Computed values

monoclinic Sr2Ag2Zn in C2/m by DFT (r2SCAN) → plasma energy ħω_p 3.28 eV, Fermi velocity v_F (rms) 4.98 ×10⁵ m/s, resistivity–mean free path product (ρλ) 24.2 ×10⁻¹⁶ Ω m², min. plasma freq. 2.77 eV, ω_p,max 3.87 eV, resistivity × MFP along the best axis 17.9 ×10⁻¹⁶ Ω m²
orthorhombic Ba3ZnSi3 in Imm2 by DFT (r2SCAN) → plasma energy ħω_p 1.64 eV, Fermi velocity v_F (rms) 3.96 ×10⁵ m/s, resistivity–mean free path product (ρλ) 84.6 ×10⁻¹⁶ Ω m², min. plasma freq. 0.33 eV, ω_p,max 2.45 eV, resistivity × MFP along the best axis 40.7 ×10⁻¹⁶ Ω m²